Calculated properties

NaCaZrTaO6 in P21 by r2SCAN -> unit-cell volume 246.6 Å³, number of formula units Z 2
BaAg2GaGe in P4/nmm by r2SCAN -> volume of the unit cell (10 atoms) 231.9 Å³, volume per atom 23.19 Å³
MgScCuZn in P4/nmm by r2SCAN -> unit-cell volume (8 atoms) 136.4 Å³, volume per atom 17.05 Å³
CuTaF6 in P42/mcm by PBEsol -> conventional cell volume 201.7 Å³, number of formula units Z 2
Al4BNSb4 in R3m by PBEsol -> cell volume V (hexagonal axes, Z = 3) 678.0 Å³
Ti2TaC2N in P-3m1 by r2SCAN -> unit cell volume (Z = 1) 61.86 Å³, volume per atom 10.31 Å³
KRbCd2O3 in R-3m by PET-MAD-S 1.6 (machine-learned potential) -> conventional cell volume (hexagonal axes) 560.7 Å³, number of formula units Z 3, volume per atom 26.70 Å³
MgCdAg2 in Fm-3m by LAK -> conventional cell volume 319.8 Å³, number of formula units Z 4
Ca3U2Cl12 in P-3 by r2SCAN+rVV10 -> volume of the conventional unit cell 410.0 Å³, number of formula units Z 1, volume per atom 24.12 Å³
Mn2FeInN in P4/mmm by SevenNet-l3i5 (machine-learned potential) -> unit-cell volume 58.18 Å³, number of formula units Z 1
ScHfCuGa in F-43m by PBEsol -> volume of the unit cell 275.0 Å³, number of atoms in the cell 16
BaCuAlSi2S7 in P61 by r2SCAN -> unit cell volume (Z = 6) 1585 Å³